First-principles data

1. wurtzite MgTe (space group P63mc), (11-20) surface, 9.1 Å film: r2SCAN+rVV10 surface ionization energy 6.20 eV
2. Al5GaN6 (space group P31m), (10-10) facet, 14.1 Å thick layer: HSE06@PBE surface ionization energy 6.77 eV